First-principles data

| Formula | Symmetry | Theory | Remark | Result |
|---|---|---|---|---|
| AuAsO4 | C2/c, No. 15 | PBEsol | doubtful: it relaxed to a cell whose proportions differ from the given one's by over 8% | cell volume 377.5 Å³; number of atoms in the cell 24 |
| Ga7N2P3As2 | R3m, No. 160 | r2SCAN | - | unit cell volume (hexagonal axes) 770.1 Å³; number of formula units Z 3; volume per atom 18.34 Å³ |
| IrTi3 | Immm, No. 71 | PBEsol | - | unit cell volume 121.4 Å³; number of formula units Z 2 |
| CsRbSn2I6 | P4/mmm | PBEsol | - | unit cell volume 466.0 Å³; number of formula units Z 1 |